DFT results

We ran r2SCAN and r2SCAN+rVV10 on Mo2WS6 [No. 187] and found that its static relative permittivity is 10.9.

When BaCsCO3F [No. 187] is calculated with r2SCAN+D4, the me* is 0.54 mₑ.

When Ga2Ir3Ta [No. 123] is calculated with r2SCAN, the Ta quadrupolar asymmetry parameter ηQ is 0.00, the EFG Vzz (Ga) is -1.12 ×10²¹ V/m² and the Ga quadrupolar asymmetry parameter ηQ is 0.00.

When a neutral ruthenium-on-tungsten antisite defect (Ru_W) (site 1 of 3) in ordered W0.75Mo0.25Ru3 [No. 25] (32-atom supercell, referenced to the pure elements) is calculated with r2SCAN, the defect formation enthalpy ΔHf is 0.01 eV.